DFT results

Formula & Symmetry & Method & Result \\
\hline
ordered KI$_{0.2}$Br$_{0.8}$ & I4/mmm & r²SCAN shifted to the HSE06 gap with spin–orbit coupling & onset of direct absorption at 1 per μm 5.15 eV; calculated onset above band gap 0.33 eV; onset of direct absorption at 10 per μm 6.16 eV; direct absorption at 589 nm 0.00 per μm; efficiency of an ideal solar cell 0.5 μm thick by direct absorption 0.0 % \\
YCrSnO$_{6}$ & Cc & r²SCAN+U shifted to the HSE06 gap & calculated onset above band gap 0.12 eV; onset of direct absorption at 10 per μm 1.99 eV; direct absorption at 589 nm 29 per μm; efficiency of an ideal solar cell 0.5 μm thick by direct absorption 24.1 % \\